LiZnN (F-43m), electrons by HSE06 + SOC => highest power factor over relaxation time (300 K) 1.7 ×10¹⁰ W/(m K² s), highest power factor over relaxation time (600 K) 4.8 ×10¹⁰ W/(m K² s), highest power factor over relaxation time (900 K) 8.6 ×10¹⁰ W/(m K² s)
glassy Sn0.79Ge0.16Ga0.05O1.98 by r2SCAN with HSE06's shift (remark: a learned potential made the glass) => calculated Tauc gap 2.301 eV, refractive index at 633 nm 2.047
glassy Ge0.61Ti0.39O2 by r2SCAN meta-GGA (remark: a learned potential made the glass) => static dielectric constant 10.053
Co1 Cs2 Pd2 S4 (Fmmm, No. 69) by HSE06 hybrid DFT (remark: the magnetic order is undecided) => largest atomic moment 1.08 μB, magnetisation 0.00 T, lead of parallel spins over the best other order -1 meV per magnetic atom
Br2 Ce1 O1 (P63/mmc, No. 194) by r2SCAN+rVV10 shifted to the HSE06 gap => refractive index at long wavelengths 2.49, electronic permittivity 6.22, refractive index at 589 nm 3.53, birefringence at long wavelengths 0.133, birefringence at 589 nm 0.458, onset of direct absorption at 1 per μm 2.05 eV
Co1 Mn3 (Immm, No. 71) by r2SCAN meta-GGA => elastic constant (C44) 33.3 GPa, elastic constant (C55) 128 GPa, elastic constant (C66) 121 GPa
Al1 Ga2 Ti3 (Cmmm, No. 65) by r2SCAN meta-GGA => field gradient Vzz (Ga) -7.87 ×10²¹ V/m², field gradient's asymmetry (Ga) 0.06, quadrupole coupling size (Ga) 32.5 MHz, highest NQR line (Ga) 16.3 MHz, field gradient Vzz (Al) -2.83 ×10²¹ V/m², field gradient's asymmetry (Al) 0.06
SrTiO3 (Amm2) by r2SCAN with independent particles and HSE06's gap, where absorption reaches 1 per μm (remark: by direct transitions alone, 0.49 eV above the indirect gap) => photon energy at which absorption reaches 1 per μm 3.92 eV
Hf3 N8 Si3 (R-3m, No. 166) by HSE06 hybrid DFT (remark: doubtful: two programs disagree under PBEsol) => lattice constant c 15.04 Å
Au1 Cu2 Pt9 (P4/mmm, No. 123) by r2SCAN meta-GGA => nearest neighbours (Pt–Cu) 2.71 Å, nearest neighbours (Pt–Pt) 2.72 Å, nearest neighbours (Pt–Au) 2.76 Å
As2 Mn1 Se2 (P-3m1, No. 164) by rev-vdW-DF2 => density of states within about 0.2 eV of the Fermi level 0.481 states/eV per atom, largest spin moment on one atom 2.242 μB, magnetocrystalline anisotropy (positive for an easy axis) -0.085 meV/atom, magnetocrystalline anisotropy per volume (positive for an easy axis) -0.660 MJ/m³, orbital moment of the most magnetic element 0.021 μB
Ba1 Mg2 Si2 (I4/mmm, No. 139) by HSE06 + SOC => undoped carriers of each sign (300 K) 3.6e+20 per cm³, undoped carriers of each sign (600 K) 3.9e+20 per cm³, undoped carriers of each sign (900 K) 4.6e+20 per cm³
HfTiMn (Imma) by r2SCAN meta-GGA => nearest neighbours (Ti–Mn) 2.65 Å, nearest neighbours (Hf–Mn) 3.07 Å
CuAlTe2 (I-42d) by HSE06 with spin-orbit coupling where it matters, at 300 K => density-of-states mass of the holes in HSE06 0.52 mₑ
As1 Fe1 Ni1 (P4/nmm, No. 129), (110) face by r2SCAN meta-GGA => work function 4.48 eV
CoCu2Al2 (I4mm), (110) surface, 8.4 Å film by r2SCAN meta-GGA => work function 4.67 eV
Cu2 Ni1 S8 Sn3 (R-3m, No. 166) by r2SCAN meta-GGA => magnetic moment 0.00 μB/atom
MoS2/WSi2N4 van der Waals heterostructure by HSE06 with r2SCAN's spin-orbit shift => calculated lower sheet's gap 2.73 eV, calculated upper sheet's gap 2.07 eV
Fe2 Ni3 Pd2 (C2/m, No. 12) by r2SCAN meta-GGA => elastic constant (C44) 111 GPa, elastic constant (C55) 60.8 GPa, elastic constant (C66) 96.1 GPa, elastic constant (C15) -12.9 GPa, elastic constant (C25) -7.5 GPa, elastic constant (C35) 24.1 GPa
BaCdGe (P63/mmc) by r2SCAN meta-GGA => bulk modulus 40 GPa
2H-GaP, at a pressure of 1.5 GPa by r2SCAN meta-GGA => static dielectric constant 11.0 [measured: GaP (zincblende, F-43m) at ambient pressure: static permittivity = 11.1 (298 K)]
B4 H1 K2 N5 (P21/c, No. 14) by r2SCAN meta-GGA => density 1.95 g/cm³, cohesive energy 5.42 eV/atom
Cu12 Pd3 Rh1 (P4/mmm, No. 123) by r2SCAN meta-GGA => reflectance (450 nm) 55 %, reflectance (550 nm) 61 %, reflectance (633 nm) 64 %, reflectance (650 nm) 65 %
As1 Ga2 In1 N2 (Imm2, No. 44), (001) biaxial strain, ε = -0.75% by DFT (PBEsol) => lowest optical phonon at the zone centre (negative if imaginary) 61.07 cm⁻¹